Simulation summary

Compound	Symmetry	Method	Result
orthorhombic In₇Pb₅ intermetallic	Pmm2, orthorhombic	r²SCAN+SOC	unit-cell volume 343.7 Å³; number of atoms in the cell 12
orthorhombic HfZrB₄ (hafnium zirconium boride)	Pmmm, orthorhombic	WC	unit-cell volume 59.65 Å³; number of atoms in the cell 6; volume per atom 9.941 Å³
orthorhombic Sc₂AgZn intermetallic	Cmcm, orthorhombic	DFT-LDA	unit-cell volume 284.0 Å³; number of atoms in the cell 16
monoclinic CsRb₃Pb₄Br₁₂ (cesium rubidium lead bromide)	Pm, monoclinic	MACE-MPA-0 (machine-learned potential)	unit-cell volume 781.4 Å³; number of formula units Z 1
hexagonal Gd₂Zn₆Ge₃ (gadolinium zinc germanide)	P6̄2m, hexagonal	r²SCAN	unit-cell volume (Z = 1) 197.8 Å³; volume per atom 17.98 Å³
orthorhombic Ga₁₆Mo₇O₄₈S	Fmmm, orthorhombic	r²SCANh	unit-cell volume (288 atoms) 2894 Å³
tetragonal Sr₂NiIn₂Sn₄ intermetallic	I4/mmm, tetragonal	r²SCAN	unit-cell volume (18 atoms) 470.0 Å³; volume per atom 26.11 Å³
AlVO4	Cmcm	r²SCAN	unit-cell volume (Z = 4) 258.4 Å³; volume per atom 10.77 Å³